Calculated properties

We ran PET-OMAD-S (machine-learned potential) on CdNaTeI (#160) and found that its unit cell volume (hexagonal axes) is 371.5 Å³ and its number of formula units Z is 3. When WV (#129) is calculated with PET-OMAD-S (machine-learned potential), the unit cell volume (4 atoms) is 57.36 Å³ and the volume per atom is 14.34 Å³. When BaSi4O9 (#5) is calculated with DFT (PBEsol), the unit cell volume (Z = 2) is 317.8 Å³. When Ga3Y (#221) is calculated with DFT-LDA, the unit cell volume is 72.02 Å³, the number of atoms in the cell is 4 and the volume per atom is 18.00 Å³. When Pd6LaNa2KB2 (#166) is calculated with r2SCAN meta-GGA, the unit cell volume (hexagonal axes, Z = 6) is 1622 Å³. When BiCu2CsCl6 (#148) is calculated with DFT-LDA, the unit cell volume (hexagonal axes, Z = 3) is 916.1 Å³. When Tl4OTe (#11) is calculated with r2SCAN+rVV10, the unit cell volume (12 atoms) is 362.2 Å³. When Sr2AsBr (#166) is calculated with r2SCAN meta-GGA, the unit cell volume (hexagonal axes) is 399.0 Å³ and the number of atoms in the cell is 12.